First-principles data

Task: estimate the DFT (r2SCAN) result for Ta2Mo11As4 (C2/m).
Answer: net magnetic moment 0.00 μB/formula unit

Q: What does DFT (r2SCAN) give for TbRe2SiC (Cmcm) (remark: 4f moments left out)?
A: The magnetic moment is 0.00 μB/formula unit.

Q: What does DFT (r2SCAN) give for Ni6Ag2CoCu3Sn4 (Cm) (remark: another spin order may be lower)?
A: The magnetic moment per formula unit is 1.96 μB.

Task: estimate the r2SCAN+U result for Ni9O8F2 (C2/m) (remark: the magnetic order is undecided).
Answer: magnetic moment per formula unit 0.00 μB

Q: What does r2SCAN+rVV10 give for In3Se2S2 (R-3m)?
A: The magnetic moment per formula unit is 0.00 μB.

Q: What does DFT (r2SCAN) give for EuMgPd (Pnma)?
A: The total magnetic moment is 7.12 μB per formula unit.

Q: What does r2SCAN+rVV10 give for Tl3U2NpS6 (C2/m)?
A: The total spin moment is 0.00 μB/formula unit.

Q: What does r2SCAN+rVV10 give for AgTe5 (Cmcm)?
A: The magnetic moment per formula unit is 0.00 μB.

Q: What does r2SCAN+U+rVV10 give for MnCrF7 (Cccm)?
A: The total magnetic moment is 6.00 μB/formula unit.

Q: What does r2SCAN+D4 give for Y3C (P-3m1)?
A: The total magnetic moment is 0.00 μB/formula unit.

Task: estimate the DFT (r2SCAN) result for CaMgRh2O5 (Pnnm).
Answer: net moment 0.00 μB/formula unit

Q: What does DFT (r2SCAN) give for FeCo2Pd (P4mm) (remark: doubtful: it relaxed to a cell whose proportions differ from the given one's by over 8%; another spin order may be lower)?
A: The M_tot per f.u. is 7.24 Bohr magnetons.

Q: What does DFT (r2SCAN) give for Mn3CuO4 (Fmmm) (remark: another spin order may be lower)?
A: The magnetic moment per formula unit is 10.57 μB.

Task: estimate the DFT (r2SCAN) result for PbAuO2 (P-1).
Answer: magnetic moment per formula unit 0.00 μB

Q: What does DFT (r2SCAN) give for malayaite (CaSnSiO5)?
A: The magnetic moment is 0.00 μB per formula unit.

Q: What does r2SCAN+rVV10 give for Ga6W8Mo3Te5Se6S17 (P3)?
A: The net moment is 0.00 μB/formula unit.

Q: What does r2SCAN+U give for Ti3TaO8 (P1)?
A: The total magnetic moment is 0.00 μB/formula unit.

Q: What does hybrid DFT (HSE06) give for Ca2ScMoO6 (C2/m) (remark: doubtful; other calculations of this phase find no net moment)?
A: The net moment is 1.0 μB/formula unit.

Q: What does DFT (r2SCAN) give for LuTi2Ga4 (I4/mmm)?
A: The net moment per formula unit is 0.00 μB.

Q: What does DFT-PBE give for VMn2Rh3Ge3 (Ima2) (remark: another spin order may be lower)?
A: The net moment per formula unit is 9.20 μB.

Task: estimate the PBE+U result for Ba2GdWO6 (I4/mmm).
Answer: total spin moment 0.00 μB/formula unit

Q: What does DFT (r2SCAN) give for Mo4Si (P213)?
A: The total magnetic moment is 0.00 μB per formula unit.

Task: estimate the WC result for C15 ZrMn2 (Fd-3m).
Answer: M_tot per f.u. 1.41 Bohr magnetons

Q: What does DFT (r2SCAN) give for Ca3Be2Si4 (P-62m)?
A: The net magnetic moment is 0.00 μB/formula unit.

Q: What does r2SCAN+U give for LiV4OF11 (P1)?
A: The magnetic moment is 8.00 μB/formula unit.

Q: What does r2SCAN+rVV10 give for TiMnIrPt (F-43m)?
A: The magnetic moment per formula unit is 5.06 μB.

Q: What does DFT (r2SCAN) give for NbGeSb (P4/nmm)?
A: The total magnetic moment per formula unit is 0.00 μB.

Task: estimate the DFT (r2SCAN) result for Li2PtH2 (Immm).
Answer: net magnetisation 0.00 μB per formula unit

Q: What does DFT (r2SCAN) give for Li2MgGeO4 (Pc)?
A: The net magnetic moment is 0.00 μB per formula unit.

Q: What does DFT (r2SCAN) give for Li2ZnMo2N4 (P31m)?
A: The net magnetic moment is 0.00 μB/formula unit.

Task: estimate the r2SCAN+rVV10 result for Li2HfGeO5 (P4/nmm).
Answer: net magnetisation 0.00 μB per formula unit

Task: estimate the DFT (r2SCAN) result for Mg2MnCdSeTe3 (Pm) (remark: not the ground state).
Answer: net magnetic moment 5.00 μB/formula unit